Simulation summary

Within DFT-HSE06, Fr5ReO6 (francium rhenium oxide) (#12) is found to have a calculated band-gap energy of 3.10 eV.
Sr2TeCl2 (P-3m1) was studied in vdW-DF3-opt2, where its calculated band-gap energy equals 2.91 eV.
SrTe2 (strontium telluride) (#15) was studied in DFT-HSE06, where its calculated band-gap energy equals 0.70 eV.
Within DFT-HSE06, ScInZnSe3 (scandium indium zinc selenide) (#63) (-1% biaxial strain parallel to (010)) is found to have a calculated band-gap energy of 1.82 eV.
Within r²SCANh, Y11AgTa4O28 (yttrium silver tantalum oxide) (#3) is found to have a calculated band-gap energy of 1.43 eV.
K6HgS4 (P63mc) was studied in r²SCAN+rVV10, where its calculated band-gap energy equals 2.01 eV.
Within PBEsol+D3(BJ), Ba2GaSnAs (barium gallium tin arsenide) (#11) is found to have a calculated band-gap energy of 0.00 eV.
Pb3Zn5S6Te2 (#156) was studied in rev-vdW-DF2, where its calculated band-gap energy equals 0.00 eV.
Within DFT-HSE06, KLiY2Cl8 (potassium lithium yttrium chloride) (#10) is found to have a calculated band-gap energy of 5.53 eV.
Measurements on bulk BaSi2 (orthorhombic BaSi2 type, Pnma) find a band gap of 1.3 eV (300 K, indirect). A (010)-oriented surface of BaSi2 (barium silicide) (#12) (10.4 Å thick film) was studied in DFT-HSE06, where its calculated band-gap energy equals 0.00 eV.
Within DFT-HSE06, In2AlBN4 (#82) (-1% strain applied along the [110] axis) is found to have a calculated band-gap energy of 2.59 eV.
Na7Pr16CuGeRu7O48 (#2) was studied in DFT-HSE06 (remark: 4f levels left out), where its calculated band-gap energy equals 1.67 eV.